Simulation summary

Formula, Case, Functional, Remark, Minimum stable charge [e]
cubic Y2O3, Ca_Y-N_O, HSE06, shallow levels aren't counted, -2